Simulation summary

Compound, Space group, Functional, Unit cell volume [Å³], Number of formula units Z
Zr₃CdN, "Cmcm, No. 63", DFT-PBEsol, 356.9, 4